{"formula": "BiIn2GaI6", "sg": "R3", "xc": "r2SCAN+rVV10", "EFG Vzz (Bi) [×10²¹ V/m²]": 0.31, "ηQ(Bi)": 0.00, "absolute value of the nuclear quadrupole coupling constant of bismuth [MHz]": 3.12, "highest zero-field quadrupole resonance frequency of the Bi nuclei [MHz]": 0.520, "EFG Vzz (Ga) [×10²¹ V/m²]": 0.36, "ηQ(Ga)": 0.00}
{"formula": "Al4BN4As", "sg": "R3m", "xc": "EV93", "theoretical band gap [eV]": 0.00}
{"formula": "PdNiSn4", "sg": "P4/mmm", "xc": "DFT (PBEsol)", "frequency of the lowest Γ-point optical mode (negative values denote imaginary frequencies) [cm-1]": 70.91, "phonon-limited basal-plane resistivity at 300 K [μΩ-cm]": 11.44, "phonon contribution to the c-axis resistivity at 300 K [μΩ-cm]": 11.80, "λ": 0.358, "electron mean free path at 300 K [nm]": 10.86}
{"formula": "Ba3Al2Ge2", "sg": "Immm", "case": "neutral Ge vacancy defect, Ge-rich", "xc": "r2SCAN meta-GGA", "formation energy before relaxation [eV]": 2.83}